DFT results

Crystal	Space group	Method	Volume of the conventional unit cell (Z = 2) [Å³]
TaTi2W3	Amm2	r²SCAN	196.3